First-principles data

Compound & Symmetry & Method & Result \\
\hline
Mg8CuGa2 & C2/m & r2SCAN & states at the Fermi level per eV per atom of its element (Cu 3d) 0.043; states at the Fermi level per eV per atom of its element (Ga 4s) 0.050; states at the Fermi level per eV per atom of its element (Ga 4p) 0.57 \\
monoclinic BaCeI4 & C2/c, No. 15 & r²SCAN+U & states at the Fermi level per eV per atom of its element (Ba 5d) 0.019; states at the Fermi level per eV per atom of its element (Ce 5d) 0.38; states at the Fermi level per eV per atom of its element (Ce 4f) 2.69; states at the Fermi level per eV per atom of its element (I 5p) 0.007 \\
monoclinic Cr3Ni7 & C2/m, No. 12 & r2SCAN & states at the Fermi level per eV per atom of its element (Cr 3d) 0.98; states at the Fermi level per eV per atom of its element (Ni 3d) 1.10 \\
orthorhombic La4CuAu & Pnma, No. 62 & r2SCAN & states at the Fermi level per eV per atom of its element (La 5d) 1.11; states at the Fermi level per eV per atom of its element (La 4f) 0.12; states at the Fermi level per eV per atom of its element (Cu 3d) 0.093; states at the Fermi level per eV per atom of its element (Au 5d) 0.081 \\
trigonal Sr2IrIn6 & P-3m1, No. 164 & r2SCAN & states at the Fermi level per eV per atom of its element (Sr 4d) 0.34; states at the Fermi level per eV per atom of its element (Ir 5d) 0.67; states at the Fermi level per eV per atom of its element (In 5s) 0.068; states at the Fermi level per eV per atom of its element (In 5p) 0.32 \\
monoclinic La3AuAl3 & C2/m, No. 12 & r2SCAN & states at the Fermi level per eV per atom of its element (La 5d) 0.81; states at the Fermi level per eV per atom of its element (La 4f) 0.082; states at the Fermi level per eV per atom of its element (Au 5d) 0.098; states at the Fermi level per eV per atom of its element (Al 3p) 0.54 \\
tetragonal Rh2NbSn & I4/mmm, No. 139 & r2SCAN & states at the Fermi level per eV per atom of its element (Rh 4d) 0.55; states at the Fermi level per eV per atom of its element (Nb 4d) 0.88; states at the Fermi level per eV per atom of its element (Sn 5s) 0.007; states at the Fermi level per eV per atom of its element (Sn 5p) 0.20 \\
V10Ge6C & P-31m & r2SCAN & states at the Fermi level per eV per atom of its element (V 3d) 1.09; states at the Fermi level per eV per atom of its element (Ge 4s) 0.005; states at the Fermi level per eV per atom of its element (Ge 4p) 0.071; states at the Fermi level per eV per atom of its element (C 2p) 0.032 \\
SrGaBi & Pnma & r²SCAN+rVV10 & states at the Fermi level per eV per atom of its element (Sr 4d) 0.031; states at the Fermi level per eV per atom of its element (Ga 4s) 0.055; states at the Fermi level per eV per atom of its element (Ga 4p) 0.066; states at the Fermi level per eV per atom of its element (Bi 6s) 0.002; states at the Fermi level per eV per atom of its element (Bi 6p) 0.070 \\
orthorhombic Sc7Pt2Se2 & Imm2, No. 44 & r2SCAN & states at the Fermi level per eV per atom of its element (Sc 3d) 0.92; states at the Fermi level per eV per atom of its element (Pt 5d) 0.12; states at the Fermi level per eV per atom of its element (Se 4p) 0.031 \\
orthorhombic V2Fe2Co & Cmcm, No. 63 & r2SCAN & states at the Fermi level per eV per atom of its element (V 3d) 1.30; states at the Fermi level per eV per atom of its element (Fe 3d) 0.53; states at the Fermi level per eV per atom of its element (Co 3d) 0.43 \\
tetragonal LaSc4Au5 & P4/mmm, No. 123 & r2SCAN & states at the Fermi level per eV per atom of its element (La 5d) 1.13; states at the Fermi level per eV per atom of its element (La 4f) 0.12; states at the Fermi level per eV per atom of its element (Sc 3d) 0.68; states at the Fermi level per eV per atom of its element (Au 5d) 0.081 \\
tetragonal PaNiRh2 & P4/mmm, No. 123 & r2SCAN & states at the Fermi level per eV per atom of its element (Pa 6d) 0.17; states at the Fermi level per eV per atom of its element (Pa 5f) 0.20; states at the Fermi level per eV per atom of its element (Ni 3d) 1.05; states at the Fermi level per eV per atom of its element (Rh 4d) 0.60 \\
monoclinic V2RuPt & C2/m, No. 12 & r2SCAN & states at the Fermi level per eV per atom of its element (V 3d) 0.53; states at the Fermi level per eV per atom of its element (Ru 4d) 0.16; states at the Fermi level per eV per atom of its element (Pt 5d) 0.11 \\
tetragonal AgGaSn & P4/nmm, No. 129 & r2SCAN & states at the Fermi level per eV per atom of its element (Ag 4d) 0.071; states at the Fermi level per eV per atom of its element (Ga 4s) 0.15; states at the Fermi level per eV per atom of its element (Ga 4p) 0.26; states at the Fermi level per eV per atom of its element (Sn 5s) 0.087; states at the Fermi level per eV per atom of its element (Sn 5p) 0.44 \\
monoclinic ScHf3P4 & P2/c, No. 13 & r2SCAN & states at the Fermi level per eV per atom of its element (Sc 3d) 0.42; states at the Fermi level per eV per atom of its element (Hf 5d) 0.57; states at the Fermi level per eV per atom of its element (P 3p) 0.10 \\
tetragonal YScNi2B2C2 & P4mm, No. 99 & r2SCAN & states at the Fermi level per eV per atom of its element (Y 4d) 0.20; states at the Fermi level per eV per atom of its element (Sc 3d) 0.25; states at the Fermi level per eV per atom of its element (Ni 3d) 0.16; states at the Fermi level per eV per atom of its element (B 2p) 0.11; states at the Fermi level per eV per atom of its element (C 2p) 0.11 \\
orthorhombic PuNiIr & Imma, No. 74 & r2SCAN & states at the Fermi level per eV per atom of its element (Pu 6d) 0.41; states at the Fermi level per eV per atom of its element (Pu 5f) 1.59; states at the Fermi level per eV per atom of its element (Ni 3d) 0.60; states at the Fermi level per eV per atom of its element (Ir 5d) 0.62 \\
rhombohedral BaAu6Al & R-3m, No. 166 & r2SCAN & states at the Fermi level per eV per atom of its element (Ba 5d) 0.24; states at the Fermi level per eV per atom of its element (Au 5d) 0.044; states at the Fermi level per eV per atom of its element (Al 3p) 0.30 \\
tetragonal Rh5In4Sn & P4/mmm, No. 123 & r2SCAN & states at the Fermi level per eV per atom of its element (Rh 4d) 0.51; states at the Fermi level per eV per atom of its element (In 5s) 0.029; states at the Fermi level per eV per atom of its element (In 5p) 0.16; states at the Fermi level per eV per atom of its element (Sn 5s) 0.10; states at the Fermi level per eV per atom of its element (Sn 5p) 0.29 \\
monoclinic Zr4C3 & C2/m, No. 12 & r2SCAN & states at the Fermi level per eV per atom of its element (Zr 4d) 0.42; states at the Fermi level per eV per atom of its element (C 2p) 0.12 \\
L21 DyCu2In & - & r2SCAN & states at the Fermi level per eV per atom of its element (Dy 5d) 0.64; states at the Fermi level per eV per atom of its element (Cu 3d) 0.085; states at the Fermi level per eV per atom of its element (In 5s) 0.015; states at the Fermi level per eV per atom of its element (In 5p) 0.32 \\
tetragonal La2Ir4InSn3 & P-4m2, No. 115 & r2SCAN & states at the Fermi level per eV per atom of its element (La 5d) 0.84; states at the Fermi level per eV per atom of its element (La 4f) 0.11; states at the Fermi level per eV per atom of its element (Ir 5d) 0.54; states at the Fermi level per eV per atom of its element (In 5s) 0.051; states at the Fermi level per eV per atom of its element (In 5p) 0.62; states at the Fermi level per eV per atom of its element (Sn 5s) 0.043 \\
tetragonal Zr4TaFe5 & P4/mmm, No. 123 & r2SCAN & states at the Fermi level per eV per atom of its element (Zr 4d) 0.35; states at the Fermi level per eV per atom of its element (Ta 5d) 0.54; states at the Fermi level per eV per atom of its element (Fe 3d) 0.37 \\